Calculated properties

## Pt3Ca5 [P6_3/mcm], (10-11) facet
DFT (r2SCAN) results
surface energy: 0.77 J/m2

## UH8C14O6 [C2/m], (11-1) facet, terminated by H (out of H2C2), with O, H, C, HC2 (out of H2C2) and C beneath
r2SCAN+rVV10 results
surface energy: 0.44 J/m2

## Zn2MgTe3 [Cmc2_1], (010) facet, 11.4 Å film
PET-OMat-S (machine-learned potential) results
surface energy: 0.29 J/m2

## Zn4Li3SbS8 [P-4], (001) facet
DFT (r2SCAN) results
surface energy: 0.52 J/m2

## MgCa3Se4 [Pm-3m], (110) facet
r2SCAN+rVV10 results
surface energy: 0.75 J/m2

## Zn16PdPr2 [R3m], (0001) facet
DFT (r2SCAN) results
surface energy: 1.15 J/m2

## Sn2MgO5 [Cmcm], (100) facet
DFT (r2SCAN) results
surface energy: 0.98 J/m2

## In4Bi3 [Cmcm], (001) surface
r2SCAN+rVV10 results
surface energy: 0.50 J/m2